W4Mn (space group I4/m) by r2SCAN+rVV10 => net magnetic moment μ 0.40 Bohr magnetons per atom
Pt2Pd3 (space group I4/mmm), neutral Pt vacancy, 25-atom cell by DFT-PBEsol => average DOS within approximately ±0.4 eV of the Fermi level 1.601 states/eV per atom
BaMg$_3$Sn$_3$ (space group #11) by hybrid DFT (HSE06) => computed fundamental gap including spin–orbit effects 0.00 eV
La$_3$BeAlS$_7$ (space group #173), substitutional Pr impurity at the La site, defect formation energy minimized over growth conditions by r2SCAN with HSE06 band edges => defect formation energy E^f for a mid-gap Fermi level 0.06 eV
V$_6$PdAl (space group #200) by DFT (r2SCAN) => ⟨q$_{Bader}$⟩(V) 0.37 e, ⟨q$_{Bader}$⟩(Pd) -1.84 e, ⟨q$_{Bader}$⟩(Al) -0.39 e
NaCdP (space group #62) by DFT (r2SCAN) => computed band gap E$_g$ 0.65 eV
Gd2Ti4O11 (space group C2/c) by DFT (r2SCAN) => Pugh's ratio B/G 2.24, longitudinal speed of sound 6.61 km s⁻¹, shear sound velocity 3.50 km s⁻¹, mean sound velocity v$_m$ 3.91 km s⁻¹, Debye temperature T$_D$ 510 K, theoretical minimum κ$_L$ 1.5 W m-1 K-1
C$_{10}$H$_{14}$CuN$_2$O$_7$S$_2$ (space group #2) by r2SCAN+rVV10 => distance to the convex hull 200 meV per atom, crystal binding energy relative to isolated atoms 4.62 eV per atom, density 1.95 g/cm³